First-principles data

Mo₉Ge in No. 123
functional: r²SCAN
net magnetic moment: 0.00 μB per formula unit

CoWO₃(BO₃) in No. 11
functional: r2SCAN+U
net magnetic moment: 0.00 μB per formula unit

KTlBiF6 in Cmmm
functional: r²SCAN
net magnetic moment: 0.00 μB per formula unit

Pd4CoCu3O8 in R-3m
functional: BEEF-vdW
remark: another spin order may be lower
net magnetic moment: 1.87 μB per formula unit

Lu2Mo4O15 in P21/c
functional: HSE
net magnetic moment: 0.00 μB per formula unit

PtMn₃B₂ in No. 42
functional: HSE
remark: another spin order may be lower
net magnetic moment: 11.63 μB per formula unit

SbReVO6 in P21
functional: PBE+U
remark: another spin order may be lower
net magnetic moment: 2.48 μB per formula unit

Fe₂ZnGe in No. 123
functional: GGA-PBE
remark: another spin order may be lower
net magnetic moment: 1.49 μB per formula unit

CuThON in No. 160
functional: r2SCAN+rVV10
net magnetic moment: 0.00 μB per formula unit

KMn₂SbTe in No. 107
functional: r²SCAN
net magnetic moment: 0.00 μB per formula unit

MnAu2Al in Fm-3m
functional: LDA
net magnetic moment: 3.86 μB per formula unit

Cs3CuWSeS4 in P21/m
functional: GGA-PBEsol
net magnetic moment: 0.00 μB per formula unit

CrICl2 in C2/m
functional: r2SCAN+U+rVV10
net magnetic moment: 0.00 μB per formula unit

LaYNiS5 in C2/m
functional: r2SCAN+rVV10
remark: the magnetic order is undecided
net magnetic moment: 0.00 μB per formula unit

CoPt3 in Pm-3m
functional: optB86b-vdW
net magnetic moment: 2.83 μB per formula unit

BaMoAgP₃ in No. 11
functional: r²SCAN
net magnetic moment: 0.00 μB per formula unit

beta-HfNBr in No. 166
functional: HSEsol
net magnetic moment: 0.00 μB per formula unit

Zr₂O(AsO₄)₂ in No. 12
functional: r²SCAN
net magnetic moment: 0.00 μB per formula unit

ZnSbCl₇ in No. 160
functional: r2SCAN+rVV10
net magnetic moment: 0.00 μB per formula unit

CoTeO₃ in No. 62
functional: PBE+U
remark: other calculations of this phase find no net moment
net magnetic moment: 3.0 μB per formula unit

TlAl₃Se₅ in No. 160
functional: HSEsol
net magnetic moment: 0.00 μB per formula unit

Na₃AgCu₄O₈ in No. 10
functional: r2SCAN+U
net magnetic moment: 0.00 μB per formula unit

SrRh2O6 in P-31m
functional: r2SCAN-L
remark: other calculations of this phase find no net moment
net magnetic moment: 2.33 μB per formula unit

PrClF₂ in No. 62
functional: r2SCAN+rVV10
remark: 4f moments left out
net magnetic moment: 0.00 μB per formula unit